When orthorhombic O (#67) is calculated with BEEF-vdW, the energy relative to the C2/m structure is 81.87 meV/atom.